DFT results

Bi (C2/m), dilute Ba solute | r²SCAN+rVV10 (remark: it replaces Bi) | solution energy referenced to the solute's elemental chemical potential -1.87 eV | volume change of the host lattice 19.0 Å³ per solute atom